Calculated properties

According to HSE06, B2NAs [R3m] has a conventional cell volume (hexagonal axes, 24 atoms) of 231.0 Å³ and a volume per atom of 9.623 Å³.